Calculated properties

- PtAl4Si (R-3m): GGA-PBEsol conventional cell volume (hexagonal axes, Z = 3) 314.1 Å³
- TaNb3AsP3 (Cm): PET-OMat-S (machine-learned potential) conventional cell volume 264.5 Å³, number of formula units Z 2
- LiFeS2 (Pna2_1): GGA-PBE conventional cell volume (Z = 4) 316.6 Å³
- BaPb2As2 (R-3m): r2SCAN+rVV10 conventional cell volume (hexagonal axes, 15 atoms) 474.6 Å³
- L10 iron palladium: PET-OMat-S (machine-learned potential) conventional cell volume 25.92 Å³, number of formula units Z 1
- LuAgCdSe3 (Imm2): r2SCAN+rVV10 conventional cell volume 274.3 Å³, number of formula units Z 2
- Sr3Hg2 (P4/mbm): r2SCAN meta-GGA conventional cell volume (Z = 2) 363.9 Å³, volume per atom 36.39 Å³
- CoNi2Rh (Pmm2): r2SCAN meta-GGA conventional cell volume (4 atoms) 46.32 Å³